Computed values

Q: What does rev-vdW-DF2 give for NbSe2I2 (C2/m)?
A: The cell volume V is 604.0 Å³ and the number of atoms in the cell is 20.

Q: What does DFT (r2SCAN) give for RaAg<sub>2</sub>SnS<sub>4</sub> (P3<sub>1</sub>21)?
A: The cell volume V (24 atoms) is 642.7 Å³ and the volume per atom is 26.78 Å³.

Task: estimate the DFT (r2SCAN) result for La2MnNi9 (Cmmm).
Answer: cell volume V 344.4 Å³ and number of formula units Z 2

Q: What does DFT (LDA) give for Sc<sub>3</sub>Ga (I4/mmm)?
A: The cell volume V (Z = 2) is 155.0 Å³.

Q: What does DFT (r2SCAN) give for Mg<sub>2</sub>Y<sub>2</sub>Rh<sub>4</sub>SnSi<sub>3</sub> (C2/m)?
A: The cell volume V (48 atoms) is 846.5 Å³ and the volume per atom is 17.64 Å³.

Q: What does hybrid DFT (HSE06) give for scandium tantalate (P1)?
A: The cell volume V is 281.5 Å³ and the number of atoms in the cell is 24.

Q: What does PET-OMat-S (machine-learned potential) give for AgCuI<sub>2</sub> (I4/mcm)?
A: The cell volume V (16 atoms) is 437.2 Å³.

Q: What does DFT (r2SCAN) give for TiRu<sub>7</sub>O<sub>16</sub> (Immm)?
A: The cell volume V (48 atoms) is 505.4 Å³.

Task: estimate the DFT (r2SCAN) result for BaSrCa<sub>2</sub>In<sub>4</sub> (R-3m).
Answer: cell volume V (hexagonal axes, 24 atoms) 772.8 Å³

Q: What does DFT (PBE) give for Sc<sub>2</sub>MnIr<sub>5</sub>B<sub>2</sub> (P4/mbm)?
A: The cell volume V is 271.2 Å³, the number of atoms in the cell is 20 and the volume per atom is 13.56 Å³.

Q: What does DFT (r2SCAN) give for Zr<sub>8</sub>Si<sub>2</sub>C<sub>7</sub> (P-3m1)?
A: The cell volume V is 235.3 Å³ and the number of atoms in the cell is 17.

Task: estimate the r2SCAN+rVV10 result for LaHfTaO6 (Pna21).
Answer: cell volume V 477.7 Å³ and number of formula units Z 4

Task: estimate the DFT (r2SCAN) result for MgLaAlO<sub>4</sub> (Aem2).
Answer: cell volume V 367.7 Å³ and number of atoms in the cell 28

Task: estimate the r2SCAN+SOC result for ZrTi2Nb6 (C2/m).
Answer: cell volume V (18 atoms) 329.9 Å³

Q: What does PW91 give for CsCl-type ScPt?
A: The cell volume V (Z = 1) is 36.10 Å³.

Task: estimate the DFT (PBEsol) result for USb<sub>2</sub>O<sub>6</sub> (P-3m1).
Answer: cell volume V 117.7 Å³ and number of formula units Z 1

Task: estimate the DFT (r2SCAN) result for PdAuSn8 (C222).
Answer: cell volume V (20 atoms) 495.6 Å³ and volume per atom 24.78 Å³

Task: estimate the MACE-MPA-0 (machine-learned potential) result for Ni<sub>4</sub>AgIn (Cmmm).
Answer: cell volume V (Z = 2) 162.2 Å³

Task: estimate the DFT (PBEsol) result for Sc<sub>6</sub>Mg<sub>2</sub>B<sub>8</sub>F (P3m1).
Answer: cell volume V 215.6 Å³ and number of formula units Z 1

Q: What does r2SCAN+rVV10 give for ZnInAlS4 (I-4)?
A: The cell volume V (Z = 2) is 311.8 Å³ and the volume per atom is 22.27 Å³.

Task: estimate the LAK result for MoVC<sub>2</sub> (P-3m1).
Answer: cell volume V (Z = 1) 40.63 Å³ and volume per atom 10.16 Å³

Task: estimate the DFT (r2SCAN) result for Ag3HgVO4 (R3m).
Answer: cell volume V (hexagonal axes, Z = 3) 494.9 Å³ and volume per atom 18.33 Å³

Task: estimate the WC result for zirconium disilicide (Cmcm).
Answer: cell volume V 198.4 Å³ and number of atoms in the cell 12

Task: estimate the DFT (LDA) result for germanium monoxide (Imm2).
Answer: cell volume V (Z = 4) 149.9 Å³